First-principles data

Task: estimate the r2SCAN result for Sr2LuSbO6 (space group C2/m).
Answer: mean distance from the Sr site to its 5 nearest neighbours 2.621 Å